According to PBE, orthorhombic Ni₂AuIn₃ [No. 65] has a volume of the conventional unit cell (Z = 2) of 232.7 Å³.

According to rev-vdW-DF2, rhombohedral Ga₂NP [No. 166] has a volume of the conventional unit cell (hexagonal axes, 12 atoms) of 161.8 Å³.

At the r²SCAN+rVV10 level, Sc4MgIn3 [Pmma] shows a volume of the conventional unit cell (16 atoms) of 353.6 Å³.

At the PBEsol level, L12 Fe₃Pt [No. 221] shows a volume of the conventional unit cell (Z = 1) of 50.14 Å³.